NbZn2Ga intermetallic in P4/mmm, no. 123 | r²SCAN | electrons per atom (filled shells, Ga 4p) 2.7 | band centre from the Fermi level (filled shells, Ga 4p) -3.93 eV